First-principles data

MgTaNbO6 (P21212) by r²SCAN -> ν of the strongest IR band 713 cm-1, I_IR of the strongest band 925 km/mol, summed IR intensity ΣI_IR 10380 km/mol, highest infrared-active longitudinal optical mode frequency 911 cm-1